Computed values

With HSE06, we obtain for double perovskite La2MnTiO6 a calculated energy gap of 3.24 eV. Calculations on monoclinic Sn3AsS6 (space group P21/m, monoclinic) with r²SCAN+rVV10 yield a mean Sn Bader volume of 19.0 Å^3, a mean As Bader volume of 20.5 Å^3 and a mean S Bader volume of 27.7 Å^3. With r2SCAN, we obtain for tetragonal LiBaAgSiS4 (space group I-4, tetragonal) an electric field gradient Vzz at Ba of -1.83 ×10²¹ V/m², a quadrupole asymmetry parameter for barium of 0.00, a magnitude of e²qQ/h at the Ba site of 10.5 MHz, a highest Ba NQR frequency of 5.23 MHz, an electric field gradient Vzz at Si of 0.25 ×10²¹ V/m² and a quadrupole asymmetry parameter for silicon of 0.00. With Boltzmann equation in r²SCAN+rVV10, with V's mass set to 24.3, we obtain for Mg3VS4 (space group Pm-3m) (temperature: 300, mass of: V, mass: 24.3) a mean fractional linewidth ⟨Γ/ω⟩ at room temperature from the phonon BTE (r2SCAN, one element assigned a different mass) of 0.90 %, an off-diagonal share of the phonon thermal conductivity at room temperature from r2SCAN Boltzmann transport with one atomic species assigned a different mass of 2.00 %, a Γ_4ph/Γ_total of heat-carrying phonons at room temperature (r2SCAN, BTE, mass of one element changed) of 16.0 % and a Λ50 at room temperature (phonon BTE, r2SCAN, mass of one element changed) of 34.4 nm.